{"compound": "triclinic barium hexafluoroplumbate", "space_group": "P-1", "method": "r2SCAN+rVV10", "ΔEf [eV per atom]": -2.99}